DFT results

formula & symmetry & theory & band gap pressure coefficient [meV/GPa] & calculated volume deformation potential of the band gap a$_{V}$ [eV] & calculated direct band gap deformation potential ∂E$_{g}$,dir/∂ln V [eV] & bulk modulus (K) [GPa] \\
\hline
KH3Cl4 & R-3c & r2SCAN meta-GGA & 224 & -2.69 & -2.78 & 12.0 \\
Al$_{8}$O$_{5}$(BO$_{4}$)(BO$_{3}$)$_{3}$ & C2/m & r2SCAN meta-GGA & 25.0 & -3.86 & -3.64 & 155 \\